| compound | symmetry | theory | volume [Å³ per atom] |
|---|---|---|---|
| AlRu4Ti3 | Pmmm | r2SCAN meta-GGA | 14.1 |
| ordered In0.25Ga0.25Al0.5Sb | P222 | r2SCAN meta-GGA | 24.5 |
| AlPtF6 | C2/m | rVV10 | 12.6 |
| Mg6MnSe8 | Fm-3m | r2SCAN meta-GGA | 21.3 |
| FeAsTe | P21/c | DFT (PBEsol) | 17.4 |
| TiTaSi4 | Amm2 | LAK | 14.7 |
| MoCrSi2C4 | P3m1 | DFT (PBEsol) | 11.0 |
| USr2Li2Te5 | C2/m | r2SCAN+rVV10 | 31.5 |
| Ga2Cr2V3 | C2/m | r2SCAN meta-GGA | 13.6 |
| HgCaAs | C2/m | r2SCAN meta-GGA | 25.7 |
| Ga2AgSc5 | I4/mcm | r2SCAN meta-GGA | 21.2 |
| Sc4La3BiO12 | P1 | DFT (PBEsol) | 13.2 |